[HSE06] Na5Ce3O8 (R-3m): magnitude of the largest Ce magnetic moment within atomic spheres = 0.75 Bohr magnetons
[HSE06] Fr2UBr6 (Fm-3m): magnitude of the largest U magnetic moment within atomic spheres = 1.94 Bohr magnetons
[HSE06] Li4ZnF7 (Cm): magnitude of the largest F magnetic moment within atomic spheres = 0.24 Bohr magnetons, magnitude of the largest Zn magnetic moment within atomic spheres = 0.24 Bohr magnetons
[HSE06] MnGe3Br8 (R-3m): magnitude of the largest Mn magnetic moment within atomic spheres = 4.57 Bohr magnetons
[HSE06] KRhF5 (Imma): magnitude of the largest Rh magnetic moment within atomic spheres = 0.59 Bohr magnetons
[HSE06] CsMo(AsO4)2 (P-1): magnitude of the largest Mo magnetic moment within atomic spheres = 0.52 Bohr magnetons
[HSE06] Li5Ni4MnO10 (P-1): magnitude of the largest Mn magnetic moment within atomic spheres = 2.66 Bohr magnetons, magnitude of the largest Ni magnetic moment within atomic spheres = 1.69 Bohr magnetons, magnitude of the largest O magnetic moment within atomic spheres = 0.15 Bohr magnetons
[HSE06] Rb6Cu2O5 (Cm): magnitude of the largest Cu magnetic moment within atomic spheres = 0.65 Bohr magnetons, magnitude of the largest O magnetic moment within atomic spheres = 0.18 Bohr magnetons
[HSE06] VO2(B): magnitude of the largest V magnetic moment within atomic spheres = 0.86 Bohr magnetons
[HSE06] TlAg2MnBr6 (R3): magnitude of the largest Mn magnetic moment within atomic spheres = 4.56 Bohr magnetons, magnitude of the largest Ag magnetic moment within atomic spheres = 0.13 Bohr magnetons, magnitude of the largest Br magnetic moment within atomic spheres = 0.12 Bohr magnetons
[HSE06] Ra2NiPoO6 (R-3m): magnitude of the largest Ni magnetic moment within atomic spheres = 1.67 Bohr magnetons
[HSE06] TlGa2Cl8 (C2/m): magnitude of the largest Tl magnetic moment within atomic spheres = 0.29 Bohr magnetons
[HSE06] Rb2CaCuF6 (P4/mmm): magnitude of the largest Cu magnetic moment within atomic spheres = 0.85 Bohr magnetons
[HSE06] Ag2Ni3Cl8 (C2/m): magnitude of the largest Ni magnetic moment within atomic spheres = 1.69 Bohr magnetons, magnitude of the largest Cl magnetic moment within atomic spheres = 0.12 Bohr magnetons
[HSE06] Mn3(BO3)2 (Pnnm): magnitude of the largest Mn magnetic moment within atomic spheres = 4.26 Bohr magnetons
[HSE06] K2HgAcF8 (P-1): magnitude of the largest Hg magnetic moment within atomic spheres = 0.34 Bohr magnetons, magnitude of the largest F magnetic moment within atomic spheres = 0.17 Bohr magnetons
[HSE06] CsCuCrF6 (Imma): magnitude of the largest Cr magnetic moment within atomic spheres = 2.41 Bohr magnetons, magnitude of the largest Cu magnetic moment within atomic spheres = 0.84 Bohr magnetons
[HSE06] Ba2LaCu4O8 (Cmmm): magnitude of the largest Cu magnetic moment within atomic spheres = 0.69 Bohr magnetons
[HSE06] KTi4Cl11 (P1): magnitude of the largest Ti magnetic moment within atomic spheres = 1.48 Bohr magnetons
[HSE06] SrCrAmO4 (I4mm): magnitude of the largest Am magnetic moment within atomic spheres = 5.38 Bohr magnetons, magnitude of the largest Cr magnetic moment within atomic spheres = 2.34 Bohr magnetons
[HSE06] CsRb2CeI8 (P2/m): magnitude of the largest Ce magnetic moment within atomic spheres = 0.77 Bohr magnetons
[HSE06] Ra2YCo3O7 (P2/m): magnitude of the largest Co magnetic moment within atomic spheres = 2.45 Bohr magnetons
[HSE06] BaCeI4 (C2/c): magnitude of the largest Ce magnetic moment within atomic spheres = 1.05 Bohr magnetons
[HSE06] K2Zn3RhF12 (C2/m): magnitude of the largest Rh magnetic moment within atomic spheres = 0.62 Bohr magnetons